* PdTl2F6 (space group Fm-3m), -1.5% axial strain in the [110] direction: PBEsol minimum optical phonon frequency ω_min at the Γ point (imaginary modes negative) 38.75 cm⁻¹, average high-frequency dielectric constant 3.148, n_avg (long-wavelength limit, mean over directions) 1.774
* CuYIn (space group P6_3/mmc): PBEsol minimum optical phonon frequency ω_min at the Γ point (imaginary modes negative) 35.91 cm⁻¹
* Ga6N2P3As (space group P3m1), +1% isotropic strain within the (0001) plane: MACE-MPA-0 (machine-learned potential) minimum optical phonon frequency ω_min at the Γ point (imaginary modes negative) 40.73 cm⁻¹
* RuNi3Cu2 (space group P3m1): PBEsol minimum optical phonon frequency ω_min at the Γ point (imaginary modes negative) 67.07 cm⁻¹
* Ta2CdCl6 (space group C2/m): HSE06+D3(BJ) minimum optical phonon frequency ω_min at the Γ point (imaginary modes negative) 10.95 cm⁻¹
* Ba3IrO6 (space group C2/m): r²SCAN (remark: not the ground state) minimum optical phonon frequency ω_min at the Γ point (imaginary modes negative) 71.51 cm⁻¹
* HfSn2S5Se (space group Cm), -3% axial strain in the [001] direction: rVV10 minimum optical phonon frequency ω_min at the Γ point (imaginary modes negative) 35.15 cm⁻¹
* SrCaNI (space group R3m): PBEsol minimum optical phonon frequency ω_min at the Γ point (imaginary modes negative) 70.76 cm⁻¹
* Ta3Nb7 (space group C2/m): PET-MAD-S 1.6 (machine-learned potential) minimum optical phonon frequency ω_min at the Γ point (imaginary modes negative) 75.12 cm⁻¹
* CaBiO3 (space group R3): PBEsol minimum optical phonon frequency ω_min at the Γ point (imaginary modes negative) 100.1 cm⁻¹, average high-frequency dielectric constant 5.331, n_avg (long-wavelength limit, mean over directions) 2.309, birefringence Δn (ne − no) -0.018
* CsCl-type CoSi (space group Pm-3m), +0.5% axial strain in the [001] direction: HSE12s minimum optical phonon frequency ω_min at the Γ point (imaginary modes negative) 273.4 cm⁻¹
* Cu2InAuSn2 (space group P-4m2): PBEsol minimum optical phonon frequency ω_min at the Γ point (imaginary modes negative) 54.70 cm⁻¹